DFT results

crystal; symmetry; method; result
AgVO2(SeO3); Pbcm; r2SCAN shifted to the HSE06 gap; "refractive index n along [100] at λ = 589 nm 2.19; index of refraction along b at a wavelength of 589 nm 2.40; refractive index n in the crystallographic c direction at λ = 589 nm 2.78"
K3Nd3US8; R-3m; r2SCAN+rVV10 shifted to the HSE06 gap; "refractive index for 589 nm light polarised normal to the c axis 2.20; refractive index n in the crystallographic c direction at λ = 589 nm 2.00"
CsCe2AgS5; I4/mcm; r2SCAN+rVV10 shifted to the HSE06 gap; "refractive index for 589 nm light polarised normal to the c axis 2.91; refractive index n in the crystallographic c direction at λ = 589 nm 2.70"
Ba6N3H2I; P-3m1; r2SCAN+rVV10 shifted to the HSE06 gap; "refractive index for 589 nm light polarised normal to the c axis 2.65; refractive index n in the crystallographic c direction at λ = 589 nm 2.68"
C17H15NO5; P-1; r2SCAN+rVV10 shifted to the HSE06 gap; "refractive index at 589 nm in a direction 19° from the a axis 1.59; index of refraction at 55° to the b-axis for a wavelength of 589 nm 1.82; refractive index (589 nm, 33° from c) 2.04"
β-GaAlO3; -; r2SCAN shifted to the HSE06 gap; "index of refraction for 589 nm light polarized perpendicular to the bc-plane 1.78; index of refraction along b at a wavelength of 589 nm 1.78; refractive index n in the crystallographic c direction at λ = 589 nm 1.81"
LaSmNI2Br; C2/m; r2SCAN+rVV10 shifted to the HSE06 gap; "refractive index at 589 nm in a direction 6° from the a axis 2.29; index of refraction along b at a wavelength of 589 nm 2.31; refractive index approximately perpendicular to (001) at a wavelength of 589 nm 2.39"
TiV(PO4)2; P1; r2SCAN+U shifted to the HSE06 gap; "refractive index (589 nm, 34° from c) 1.83; refractive index at 589 nm in a direction 54° from the a axis 1.95; index of refraction at 55° to the b-axis for a wavelength of 589 nm 1.96"
K2CeCuF8; P-1; r2SCAN shifted to the HSE06 gap; "refractive index at 589 nm in a direction 38° from the a axis 1.51; index of refraction at 41° to the b-axis for a wavelength of 589 nm 1.57; refractive index approximately perpendicular to (001) at a wavelength of 589 nm 1.64"
BiMg2VO6; Cmcm; r2SCAN shifted to the HSE06 gap; "refractive index n along [100] at λ = 589 nm 2.06; index of refraction along b at a wavelength of 589 nm 2.01; refractive index n in the crystallographic c direction at λ = 589 nm 2.08"
(NH4)2ZnF4; P2_1/c; r2SCAN+rVV10 shifted to the HSE06 gap; "refractive index at 589 nm normal to the ab plane 1.47; index of refraction along b at a wavelength of 589 nm 1.47; refractive index n along [100] at λ = 589 nm 1.48"
CuTa2(P2O7)3; P21/c; r2SCAN shifted to the HSE06 gap; "refractive index at 589 nm in a direction 17° from the a axis 1.64; index of refraction along b at a wavelength of 589 nm 1.66; refractive index (589 nm, 40° from c) 1.68"
YMnInSe3; P2_1/m; r2SCAN+rVV10 shifted to the HSE06 gap; "refractive index approximately perpendicular to (001) at a wavelength of 589 nm 3.00; index of refraction along b at a wavelength of 589 nm 3.06; refractive index at 589 nm in a direction 5° from the a axis 3.08"
Li5Mn2CrO8; C2/m; r2SCAN+U shifted to the HSE06 gap; "refractive index (589 nm, 22° from c) 2.12; index of refraction along b at a wavelength of 589 nm 2.31; refractive index at 589 nm in a direction 13° from the a axis 2.38"
Li2MgRuO4; P2/m; r2SCAN shifted to the HSE06 gap; "refractive index at 589 nm in a direction 42° from the a axis 2.07; index of refraction along b at a wavelength of 589 nm 2.26; refractive index (589 nm, 24° from c) 2.36"
Cs2Al2Sb2O7; P-3m1; r2SCAN shifted to the HSE06 gap; "refractive index for 589 nm light polarised normal to the c axis 1.83; refractive index n in the crystallographic c direction at λ = 589 nm 1.76"
BiAmO2Cl2; P4mm; r2SCAN shifted to the HSE06 gap; "refractive index for 589 nm light polarised normal to the c axis 2.19; refractive index n in the crystallographic c direction at λ = 589 nm 2.08"
CsRb2CuO2; I4/mmm; r2SCAN+rVV10 shifted to the HSE06 gap; "refractive index for 589 nm light polarised normal to the c axis 1.90; refractive index n in the crystallographic c direction at λ = 589 nm 1.87"
V5W3O20; P1; r2SCAN+U shifted to the HSE06 gap; "refractive index (589 nm, 55° from c) 2.26; refractive index at 589 nm in a direction 28° from the a axis 2.37; refractive index (589 nm, 35° from c) 2.61"
SrZnO2; P3_121; r2SCAN shifted to the HSE06 gap; "refractive index for 589 nm light polarised normal to the c axis 1.89; refractive index n in the crystallographic c direction at λ = 589 nm 1.88"
Cs3NpO4(OH)2·3H2O; C2/c; r2SCAN shifted to the HSE06 gap; "refractive index at 589 nm in a direction 6° from the a axis 1.62; index of refraction along b at a wavelength of 589 nm 1.72; refractive index approximately perpendicular to (001) at a wavelength of 589 nm 1.76"
ordered TiI1.5Br1.5; Pm; r2SCAN+U+rVV10 shifted to the HSE06 gap; "refractive index at 589 nm in a direction 17° from the a axis 2.24; refractive index (589 nm, 46° from c) 2.40; index of refraction along b at a wavelength of 589 nm 2.55"
CsAg2BiS3; P21/c; r2SCAN shifted to the HSE06 gap + spin-orbit coupling; "RI at 589 nm (almost normal to the bc plane) 3.20; index of refraction along b at a wavelength of 589 nm 3.36; refractive index (589 nm, 7° from c) 3.64"
Na4Ho3YSe8; R-3m; r2SCAN+rVV10 shifted to the HSE06 gap; "refractive index for 589 nm light polarised normal to the c axis 2.57; refractive index n in the crystallographic c direction at λ = 589 nm 2.40"